Computed values

When CsBF₄ (space group Pnma, no. 62) is calculated with r2SCAN, the occupied Cs p-band center is -3.41 eV and the width of the forbidden energy range directly above the cesium p band is 1.15 eV.